intermetallic BaZrIr (P4/nmm); r2SCAN; cell volume V: 170.7 Å³; number of atoms in the cell: 6